Simulation summary

K3HoY2Se6 (C2/m, monoclinic); HSE06 (remark: 4f levels left out); theoretical min. direct gap 3.29 eV
RhPd3Si2 (Pmc2_1, orthorhombic); r2SCAN; Drude plasma frequency 3.22 eV; root-mean-square Fermi velocity 4.89 ×10⁵ m/s; ρ·λ 25.1 ×10⁻¹⁶ Ω m²; minimum plasma frequency 2.19 eV; maximum plasma energy ħω_p 3.96 eV; ρλ along the most favorable axis 17.8 ×10⁻¹⁶ Ω m²